| Crystal | Symmetry | Functional | Result |
|---|---|---|---|
| In2S3 | #9 | HSE06+D3 | volume of the unit cell 500.0 Å³; number of formula units Z 4; volume per atom 25.00 Å³ |
| Cs2MgGe3Se8 | #19 | r2SCAN | cell volume V 1831 Å³; number of formula units Z 4 |
| Hf2Nb2Si4Sb2TeS | P4mm | r2SCAN | unit cell volume 225.7 Å³; number of atoms in the cell 12; volume per atom 18.81 Å³ |
| NbVO5 | Cm | PBEsol | unit cell volume 181.7 Å³; number of atoms in the cell 14 |
| Ba3HfZrSnO9 | #156 | MACE-MPA-0+D3(BJ) (machine-learned potential) | volume of the unit cell (Z = 1) 220.4 Å³ |
| ordered Cd0.5Zn0.5O | #123 | PET-OMat-S (machine-learned potential) | conventional cell volume 48.62 Å³; number of atoms in the cell 4 |
| CoV2Se4 | #12 | r2SCAN | unit-cell volume (14 atoms) 264.5 Å³ |
| Lu2GeO5 | #15 | HSE06 | unit cell volume 886.4 Å³; number of formula units Z 8 |
| TiNiSi2 | #123 | r2SCAN | unit cell volume (4 atoms) 50.19 Å³ |
| Y2Cu2MgS5 | #12 | r2SCAN+rVV10 | conventional cell volume 365.4 Å³; number of atoms in the cell 20 |
| SnO2 | #61 | PBEsol | unit cell volume (Z = 8) 305.6 Å³ |
| Ta3CrFe4Sb4 | P-43m | r2SCAN | unit-cell volume 206.0 Å³; number of atoms in the cell 12 |
| ScMnCo2 | Fm-3m | PBE | unit cell volume 212.6 Å³; number of formula units Z 4 |
| K2NiPtO6 | #15 | r2SCAN+U | cell volume (40 atoms) 578.0 Å³ |
| ordered NiGa0.5Al0.5 | #123 | WC | unit cell volume (4 atoms) 47.62 Å³ |
| TaNb2 | Cmmm | SevenNet-l3i5 (machine-learned potential) | volume of the unit cell (12 atoms) 219.8 Å³ |
| orthorhombic Sb2Se3 | #62 | rev-vdW-DF2 | volume of the unit cell (Z = 4) 570.0 Å³ |
| K2CrOF5 | #63 | r2SCAN+U | volume of the conventional unit cell (36 atoms) 540.0 Å³ |
| GeSi2C2Sn | I-4m2 | HSE06 | unit-cell volume 184.2 Å³; number of atoms in the cell 12; volume per atom 15.35 Å³ |
| KNbWO6 | #62 | r2SCAN | cell volume (36 atoms) 563.0 Å³ |
| Pt2AgB | Cmmm | HSE12s | unit cell volume 117.2 Å³; number of atoms in the cell 8 |
| WN | P63mc | PET-MAD-S 1.6 (machine-learned potential) | conventional cell volume (4 atoms) 47.40 Å³ |
| PaAs | Fm-3m | r2SCAN | unit cell volume (8 atoms) 193.3 Å³ |
| ZrGe | #63 | r2SCAN | cell volume V 150.1 Å³; number of atoms in the cell 8 |